Computed values

[G₀W₀@r²SCAN, before the exciton] Cs6CdBr6Cl2 [Fm-3m]: calculated G₀W₀ quasiparticle gap (excitonic effects neglected) = 6.21 eV